Simulation summary

r2SCAN+rVV10 run on Zn4As8O7 (P3, No. 143) finished: V/N = 19.5 Å³/atom
r2SCAN+U and HSE06 run on TiV3O9 (Cc, No. 9) (remark: signs depend on the cell's orientation) finished: piezoelectric modulus e11 = -0.24 C/m2, piezoelectric modulus e12 = -0.16 C/m2, piezoelectric modulus e13 = 0.01 C/m2, piezoelectric modulus e15 = -0.10 C/m2, piezoelectric modulus e24 = 0.02 C/m2, piezoelectric modulus e26 = 0.11 C/m2
HSE06+D3 run on CO2 (Pa-3, No. 205), at 2 GPa finished: theoretical min. direct gap = 8.779 eV
r2SCAN+rVV10 run on Tl2InPaSe4 (P2/m) finished: resistivity × MFP, worst axis = 177 ×10⁻¹⁶ Ω m²
r²SCAN run on Bi6ZnO8(SO4)2 (C2, No. 5) finished: Kurtz–Perry effective second-harmonic generation coefficient dKP = 1.01 pm/V, maximum second-order NLO coefficient d for co-polarized fundamental and SH waves = 1.64 pm/V, Miller's ratio = 0.028 pm/V
r2SCAN+rVV10 with HSE06 band edges run on BiInO3(110) on Mg2NF(001) finished: valence band discontinuity ΔEv (positive if higher in BiInO3) = -1.27 eV
r²SCAN run on GaAl3N4 (Cm), N 1s core level, reference: TiN, in space group 225 finished: electron binding energy with the valence band edge Ev taken as zero = 395.03 eV, chemical shift of the core level = -2.14 eV, initial-state CLS = -3.56 eV, screening correction to the initial-state core-level shift = 1.43 eV
r²SCAN run on Gd2CuO4 (I4/mmm), neutral Cu vacancy, Cu-rich finished: E_f (unrelaxed) = 2.84 eV
r2SCAN+rVV10 run on non-crystalline Si0.92Zr0.08O0.23N1.18 (remark: a learned potential made the glass) finished: minimum thermal conductivity κ_min at 300 K from the Cahill model = 1.5 W/(m·K), Cahill minimum lattice thermal conductivity κ_min at high temperature = 2.1 W/(m·K), longitudinal acoustic velocity = 9.01 km s⁻¹, vT = 5.13 km s⁻¹
r²SCAN run on RhSnAs (P21/c) finished: EFG Vzz (Rh) = -2.26 ×10²¹ V/m², (Vxx − Vyy)/Vzz at the Rh site = 0.52, EFG Vzz (Sn) = 14.5 ×10²¹ V/m², (Vxx − Vyy)/Vzz at the Sn site = 0.14, EFG Vzz (As) = -8.78 ×10²¹ V/m², (Vxx − Vyy)/Vzz at the As site = 0.53
r2SCAN+U run on MnFeTi(PO4)3 (R3c, No. 161), at 600 K finished: frequency ω at which the normalized cumulative κL reaches 50% = 58 cm⁻¹, frequency ω at which the normalized cumulative κL reaches 90% = 300 cm⁻¹
r²SCAN run on Y3MgAu4 (R-3m, No. 166) finished: volume-normalised absorption cross-section of a small spherical particle in water over 400–700 nm = 31 μm²/μm³, volume-normalised absorption cross-section of a small spherical particle in water over 700–1350 nm = 4.7 μm²/μm³
r2SCAN+U run on MgMnTeO6 (P312), at 600 K finished: median speed of the phonons responsible for heat conduction along the hardest heat-flow direction = 2.1 km s⁻¹, median lifetime of heat-carrying phonons along the direction of lowest thermal conductivity = 4.9 ps
r2SCAN+rVV10 run on ordered InSb0.125As0.875 (F-43m, No. 216) finished: mean on-site interatomic force constant (IFC) for In = 127 N/m, mean on-site interatomic force constant (IFC) for Sb = 160 N/m, mean on-site interatomic force constant (IFC) for As = 146 N/m
r²SCAN run on BaSr4Ir (C2/m, No. 12) finished: theoretical band-gap energy = 0.00 eV
HSE run on In3AlAs3N (R3m, No. 160) finished: DOS within ~0.2 eV of EF = 0.043 states/eV per atom